Compound & Space group & Theory & Remark & Result \\
\hline
IrYGe$_2$ & Immm, #71 & r2SCAN with spin–orbit coupling & The undoped crystal's own electrons and holes change the coefficient by 10 μV/K or more up to 10²¹ per cm³ at 300 K, up to 10²¹ at 600 K and up to 10²¹ at 900 K, and the second set's often at heavier doping and lower temperature too. Those values, of which some even have their sign reversed, hang on the overlap, and on giving electrons and holes the same relaxation time. HSE06 gives these bands no gap & Seebeck coefficient S of the undoped material at room temperature -5 μV/K; Seebeck coefficient S of the undoped material at 600 K -10 μV/K; Seebeck coefficient S of the undoped material at 900 K -11 μV/K \\
ZnIn3AsSe4 & P1 & r2SCAN with spin–orbit coupling & - & intrinsic S(600 K) along the σ$_{max}$ axis -624 μV/K; intrinsic S(900 K) along the σ$_{max}$ axis -420 μV/K; undoped Seebeck coefficient along the second-best conducting direction at 600 K -749 μV/K; undoped Seebeck coefficient along the second-best conducting direction at 900 K -482 μV/K; Seebeck coefficient α without doping (third most conductive axis, T = 600 K) -774 μV/K; Seebeck coefficient α without doping (third most conductive axis, T = 900 K) -496 μV/K \\
Lu2CCl2 & R-3m & r2SCAN with spin–orbit coupling & The undoped crystal's own electrons and holes change the coefficient by 10 μV/K or more up to 10¹⁹ per cm³ at 900 K, and the second set's often at heavier doping and lower temperature too. Those values hang on the gap, and on giving electrons and holes the same relaxation time. r2SCAN usually makes a gap too narrow. HSE06 gives these bands a gap of 1.68 eV & undoped thermopower at 600 K with ∇T along a -685 μV/K; undoped thermopower at 900 K with ∇T along a -448 μV/K \\
ordered Ga$_{0.5}$Al$_{0.5}$O & R$\bar{3}$m, #166 & r2SCAN with spin–orbit coupling & The undoped crystal's own electrons and holes change the coefficient by 10 μV/K or more up to 10¹⁹ per cm³ at 300 K, up to 10²⁰ at 600 K and up to 10²⁰ at 900 K, and the second set's often at heavier doping and lower temperature too. Those values hang on the overlap, and on giving electrons and holes the same relaxation time. r2SCAN can close a real gap. HSE06 gives these bands a gap of 0.08 eV & Seebeck coefficient S of the undoped material at room temperature 72 μV/K; Seebeck coefficient S of the undoped material at 600 K 55 μV/K; Seebeck coefficient S of the undoped material at 900 K 33 μV/K \\
ordered Cd$_{0.8}$Zn$_{0.2}$O & R3m, #160 & r2SCAN with spin–orbit coupling & The undoped crystal's own electrons and holes change the coefficient by 10 μV/K or more up to 10¹⁹ per cm³ at 300 K, up to 10²⁰ at 600 K and up to 10²⁰ at 900 K, and the second set's often at heavier doping and lower temperature too. Those values, of which some even have their sign reversed, hang on the gap, and on giving electrons and holes the same relaxation time. r2SCAN usually makes a gap too narrow & undoped thermopower at room temperature with ∇T along a -163 μV/K; undoped thermopower at 600 K with ∇T along a -110 μV/K; undoped thermopower at 900 K with ∇T along a -95 μV/K; intrinsic Seebeck coefficient along the c axis at room temperature -198 μV/K; intrinsic Seebeck coefficient along the c axis at 600 K -145 μV/K; intrinsic Seebeck coefficient along the c axis at 900 K -131 μV/K \\
ordered HgTe$_{0.8}$S$_{0.2}$ & R3m, #160 & r2SCAN with spin–orbit coupling & The undoped crystal's own electrons and holes change the coefficient by 10 μV/K or more up to 10¹⁹ per cm³ at 300 K, up to 10²⁰ at 600 K and up to 10²⁰ at 900 K, and the second set's often at heavier doping and lower temperature too. Those values, of which some even have their sign reversed, hang on the gap, and on giving electrons and holes the same relaxation time. r2SCAN usually makes a gap too narrow & Seebeck coefficient S of the undoped material at room temperature 13 μV/K; Seebeck coefficient S of the undoped material at 900 K -3 μV/K \\
scheelite-type AgIO$_4$ & - & HSE06 with spin–orbit coupling & - & undoped thermopower at 900 K with ∇T along a -805 μV/K; intrinsic Seebeck coefficient along the c axis at 900 K -878 μV/K \\
Al$_6$C$_3$N$_2$ & R$\bar{3}$m, #166 & HSE06 with spin–orbit coupling & - & Seebeck coefficient S of the undoped material at room temperature -486 μV/K; Seebeck coefficient S of the undoped material at 600 K -256 μV/K; Seebeck coefficient S of the undoped material at 900 K -182 μV/K \\
Cu$_3$KSe$_2$ & C2/m, #12 & HSE06 with spin–orbit coupling & - & intrinsic S(600 K) along the σ$_{max}$ axis 322 μV/K; intrinsic S(900 K) along the σ$_{max}$ axis 244 μV/K; undoped Seebeck coefficient along the second-best conducting direction at 600 K -888 μV/K; undoped Seebeck coefficient along the second-best conducting direction at 900 K -629 μV/K; Seebeck coefficient α without doping (third most conductive axis, T = 600 K) -758 μV/K; Seebeck coefficient α without doping (third most conductive axis, T = 900 K) -470 μV/K \\
Ge3AsP2 & C2/m & HSE06 with spin–orbit coupling & - & intrinsic S(600 K) along the σ$_{max}$ axis 568 μV/K; undoped Seebeck coefficient along the second-best conducting direction at 600 K -326 μV/K; undoped Seebeck coefficient along the second-best conducting direction at 900 K -248 μV/K; Seebeck coefficient α without doping (third most conductive axis, T = 600 K) -940 μV/K; Seebeck coefficient α without doping (third most conductive axis, T = 900 K) -742 μV/K \\
CsCl-type IrSc & - & HSE06 with spin–orbit coupling & - & Seebeck coefficient S of the undoped material at room temperature 15 μV/K; Seebeck coefficient S of the undoped material at 600 K 27 μV/K; Seebeck coefficient S of the undoped material at 900 K 24 μV/K \\
In$_2$MgTe$_2$Se$_2$ & C2, #5 & r2SCAN with spin–orbit coupling & - & intrinsic S(900 K) along the σ$_{max}$ axis -72 μV/K; undoped Seebeck coefficient along the second-best conducting direction at 900 K -616 μV/K; Seebeck coefficient α without doping (third most conductive axis, T = 900 K) -790 μV/K \\